Computed values

| Formula | Space group | Functional | Remark | Net magnetic moment per formula unit [μB] |
|---|---|---|---|---|
| ZrWCoSi$_2$ | I$\bar{4}$m2 | HISS | another spin order may be lower | 2.51 |
| YSbO$_3$ | R$\bar{3}$ | r²SCAN+U | - | 0.00 |